Within DFT (r2SCAN), orthorhombic Fr2KTl3Cl6 in Amm2 is found to have a calculated band gap of 3.51 eV.
Within r2SCAN+rVV10, Y2O3(110) (Ia-3) covered by ZrB12(110) (Fm-3m) is found to have a shortest distance across of 1.48 Å and an interface dipole of 2.18 eV.
Within DFT (r2SCAN), a (100)-oriented orthorhombic Pd2SnP surface in Pnma (13.8 Å film) is found to have a surface energy of 0.96 J/m2.
Within DFT (r2SCAN), orthorhombic SrRuO3 in Cmcm is found to have an energy above hull of 33 meV/atom, a cohesive energy of 5.34 eV/atom and a density of 6.47 g/cm³. When SrRuO3 (orthorhombic perovskite, Pnma) is measured, the density is 6518 kg/m³.
Within r2SCAN+U+rVV10, trigonal NiZrBr6 in P-31m is found to have a mean Bader basin volume (Ni) of 11.1 Å³, a mean Bader basin volume (Zr) of 12.5 Å³ and a mean Bader basin volume (Br) of 35.1 Å³.
Within DFT (r2SCAN), orthorhombic NiAgCu12Ge2 in Imm2 is found to have a volume of 12.2 Å³/atom.
Within hybrid DFT (HSE06), tetragonal Ta2MoFe in P4/mmm is found to have a density of states within about 0.4 eV of the Fermi level of 0.550 states/eV per atom, a spin polarisation near the Fermi level of 9.63 % and a largest spin moment on one atom of 2.348 μB.
Within r2SCAN+U, tetragonal ZnMnO2 in I-42d is found to have a bulk modulus of 134 GPa.
a-Si0.55Ta0.25Sc0.2O1.26N0.51 was studied in DFT (r2SCAN) (remark: a learned potential made the glass), where its formation energy equals -2.441 eV/atom.
Within DFT (r2SCAN), YSc2Ni4Ge4 in Immm is found to have a volume of 15.4 Å³/atom.
tetragonal ScCuIn2 in I4/mmm was studied in DFT (r2SCAN), where its reflectance (450 nm) equals 59 %, its reflectance (550 nm) equals 61 %, its reflectance (633 nm) equals 59 % and its reflectance (650 nm) equals 59 %.
Within hybrid DFT (HSE06), monoclinic LiTlZnF4 in P2_1/m is found to have a calculated least direct gap of 5.28 eV, a calculated band gap with spin-orbit coupling of 5.08 eV and a calculated least direct gap with spin-orbit coupling of 5.13 eV.
Within r2SCAN + spin-orbit coupling, Ag2GaBO4 in I-4 (remark: The undoped crystal's own electrons and holes change the coefficient by 10 μV/K or more up to 10¹⁸ per cm³ at 600 K and up to 10¹⁹ at 900 K, and the second set's often at heavier doping and lower temperature too. Those values, of which some even have their sign reversed, hang on the gap, and on giving electrons and holes the same relaxation time. r2SCAN usually makes a gap too narrow. HSE06 gives these bands a gap of 2.03 eV) is found to have a undoped conductivity over relaxation time (a, 600 K) of 0.0037 ×10¹⁸ per Ω m s, a undoped conductivity over relaxation time (a, 900 K) of 0.11 ×10¹⁸ per Ω m s, a undoped conductivity over relaxation time (c, 600 K) of 0.0033 ×10¹⁸ per Ω m s and a undoped conductivity over relaxation time (c, 900 K) of 0.095 ×10¹⁸ per Ω m s.
Tm on ZnSe(001) was studied in DFT (r2SCAN), where its interface energy equals -2.98 J/m².
Within r2SCAN+rVV10, the (010) surface of BaSnS2 in P21/c (ending in BaS over Sn) is found to have an outer atoms move out from slab middle (Ba) of -0.03 Å and an outer atoms move out from slab middle (S) of 0.02 Å.
Within DFT (r2SCAN), Al5P3AsSb in R3m (on the lattice of Ga5P3AsSb) is found to have a lowest optical phonon at the zone centre (negative if imaginary) of 50.30 cm⁻¹.